Computed values

Formula  Space group  Case  experiment  Method  Remark  Result
monoclinic Sc2HfTiP4  No. 10  -  -  r2SCAN meta-GGA  -  minimum Ti–P interatomic distance 2.55 angstrom; minimum Hf–P interatomic distance 2.60 angstrom; minimum Sc–P interatomic distance 2.61 angstrom
monoclinic PtTiF6  No. 12  -  -  r2SCAN+rVV10  -  calculated bandgap energy 1.8 eV
corundum-type diindium trioxide  -  -  In2O3 (Ia-3): electron mass 0.3 m_e (density-of-states)  HSE06 with spin-orbit coupling where it matters, over all directions  -  CBM effective mass 0.21 m_0
orthorhombic Ca2HfS4  No. 65  -  -  r2SCAN meta-GGA  -  mean Bader atomic volume of calcium 13.2 Å³; mean Bader atomic volume of hafnium 12.4 Å³; mean Bader atomic volume of sulfur 33.0 Å³
monoclinic hafnium(IV) oxide  -  complex of a substitutional S impurity at the O site and a substitutional N impurity at the O site  -  HSE06 hybrid DFT  N_O–S_O(+5) may not be converged; a level of N_O–S_O may be missing  metastable E(5+/4+) - E_VBM 1.72 eV; metastable E_CBM - E(5+/4+) 3.97 eV
orthorhombic Y4GaGeN  No. 63  -  -  r2SCAN meta-GGA  -  DOS(E_F) 0.12 per eV per atom
monoclinic SrNb5Se8  No. 12  -  -  r2SCAN meta-GGA  metallic, and in good metals electrons carry most of the heat  K/G 1.86; P-wave velocity V_P 4.67 km/s; transverse elastic wave velocity v_t 2.61 km/s; v_m 2.91 km/s; Debye temperature T_D 314 K; κ_min 0.72 W/m-K
monoclinic dicesium carbonate  No. 14  -  -  r2SCAN meta-GGA  -  average second-order on-site IFC of Cs atoms 38 N/m; average second-order on-site IFC of C atoms 837 N/m; average second-order on-site IFC of O atoms 342 N/m
tetragonal AgAu7Ga2Sn2  No. 139  -  -  r2SCAN meta-GGA  -  lightness in the CIE L*a*b* color space 91; a* -2; CIE 1976 b* coordinate 4; colour coordinate C* (CIELAB) 4
monoclinic AgMg5O6  No. 12  -  -  HSE06 hybrid DFT  -  calculated bandgap energy 2.1 eV
orthorhombic strontium orthogermanate  No. 33  substitutional N impurity at the O site, 4a site at (0.25, 0.51, 0.36)  -  r2SCAN with HSE06 band edges  -  300 K emission peak width (FWHM) for capture of a CBM electron by the 0 charge state 0.65 eV
ilmenite-type MnNiO3  -  ε_biax = -3% in the (0001) plane  unstrained MnNiO3 (R-3): ordered moment 2.2 μB (for Mn, neutron diffraction)  GGA-PBEsol  -  largest atomic spin magnetic moment 2.173 μB; strain-induced change in total energy 20.27 meV/atom; mean in-plane stress (negative in compression) -12.25 GPa
orthorhombic FeRh2Ir2  No. 71  -  -  r2SCAN + SOC  -  orbital moment of Fe with magnetisation in the [0.81 0 1] direction 0.112 μB; orbital moment of Rh with magnetisation in the [0.81 0 1] direction -0.005 μB; Fe orbital moment for magnetization along the b axis 0.090 μB; Ir orbital moment for magnetization along the b axis -0.001 μB
tetragonal Bi2Cu2PuO4S2  No. 139  -  -  HSE06 hybrid DFT  -  calculated E_g^dir 0.50 eV
orthorhombic YNbRh2Sb2  No. 31  -  -  r2SCAN meta-GGA  -  maximum polar-mode LO frequency ω_LO 264 cm⁻¹
orthorhombic Y4PdGe3  No. 25  -  -  r2SCAN meta-GGA  -  reflectivity for light of wavelength 450 nm 41 %; reflectivity for light of wavelength 550 nm 43 %; reflectivity for light of wavelength 633 nm 48 %; reflectivity for light of wavelength 650 nm 48 %
KScTe4  P4/nbm  -  -  GGA-PBEsol  -  min. optical phonon freq. at Γ (imag. as negative) 49.86 cm⁻¹
cubic WAl12  No. 204  -  -  r2SCAN meta-GGA  -  imaginary dielectric function ε_2 (interband only) at 3 eV 22; imaginary dielectric function ε_2 (interband only) at 5 eV 6.7
5H-CaAlSi  -  -  -  r2SCAN meta-GGA  -  lightness in the CIE L*a*b* color space 70; a* -2; CIE 1976 b* coordinate -1; colour coordinate C* (CIELAB) 3
monoclinic BaSrZr2SeS5  No. 11  -  -  r2SCANh  -  volume per atom 24 A^3/atom
Lu2S3  C2/c  -  -  r2SCAN meta-GGA  -  average nearest-neighbor distance at the 6-coordinate Lu site 2.676 angstrom
monoclinic GdOs3O9  No. 11  -  -  r2SCAN meta-GGA  -  minimum Os–O interatomic distance 1.84 angstrom; minimum Gd–O interatomic distance 2.33 angstrom
tetragonal SrCaLaBiO6  No. 118  -  -  r2SCAN meta-GGA  -  electron effective mass for density of states calculations 0.60 m_0; effective conduction band density of states (300 K) 1.2e+19 cm⁻³; CB1–CB2 separation 0.48 eV; hole mass 4.5 m_0; hole DOS effective mass 14 m_0; valence-band effective DOS at 300 K 1.3e+21 cm⁻³
monoclinic Ta8Nb2Pd  No. 12  -  -  r2SCAN meta-GGA  -  E_f -0.1 eV per atom